DFT results

1. Mg2Pd8Ag in C2/m: r2SCAN meta-GGA interband contribution to ε2 at 0.5 eV 80, interband contribution to ε2 at 0.75 eV 59, interband contribution to ε2 at 1 eV 44, interband contribution to ε2 at 1.25 eV 32, interband contribution to ε2 at 1.5 eV 25, interband contribution to ε2 at 2 eV 18
2. In(101) deposited on orthorhombic perovskite-type LaGaO3(120): r2SCAN+rVV10 interfacial distance 2.06 Å